r²SCAN+SOC gives mobile holes (h⁺) in Na2SiO2(OH)2·4H2O (P-1, no. 2) (remark: The holes are so heavy that they may hop rather than move in bands, which the calculation assumes) a Seebeck coefficient at 900 K (doping 1e+18 per cm³) of 862 μV/K, a Seebeck coefficient at 900 K (doping 1e+19 per cm³) of 664 μV/K, a Seebeck coefficient at 900 K (doping 1e+20 per cm³) of 465 μV/K and a Seebeck coefficient at 900 K (doping 1e+21 per cm³) of 268 μV/K.

r²SCAN+SOC gives mobile holes (h⁺) in BaO2 (Cmce, no. 64) (remark: The holes are so heavy that they may hop rather than move in bands, which the calculation assumes) a Seebeck coefficient at 900 K (doping 1e+18 per cm³) of 809 μV/K, a Seebeck coefficient at 900 K (doping 1e+19 per cm³) of 611 μV/K, a Seebeck coefficient at 900 K (doping 1e+20 per cm³) of 413 μV/K and a Seebeck coefficient at 900 K (doping 1e+21 per cm³) of 216 μV/K.

HSE06+SOC gives electrons in Al2Si2O5(OH)4 (P1) a Seebeck coefficient at 900 K (doping 1e+18 per cm³) of -543 μV/K, a Seebeck coefficient at 900 K (doping 1e+19 per cm³) of -346 μV/K and a Seebeck coefficient at 900 K (doping 1e+20 per cm³) of -163 μV/K.

r²SCAN+SOC gives holes in Tm2NiAs2 (P63/mmc) (remark: The undoped crystal's own electrons and holes change the coefficient by 10 μV/K or more up to 10²¹ per cm³ at 300 K, up to 10²¹ at 600 K and up to 10²¹ at 900 K, and the second set's often at heavier doping and lower temperature too. Those values, of which some even have their sign reversed, hang on the overlap, and on giving electrons and holes the same relaxation time. r2SCAN can close a real gap. In the DFT code and without spin-orbit coupling, HSE06 gives these bands no gap) a Seebeck coefficient at 900 K (doping 1e+18 per cm³) of -25 μV/K, a Seebeck coefficient at 900 K (doping 1e+19 per cm³) of -25 μV/K, a Seebeck coefficient at 900 K (doping 1e+20 per cm³) of -24 μV/K and a Seebeck coefficient at 900 K (doping 1e+21 per cm³) of -9 μV/K.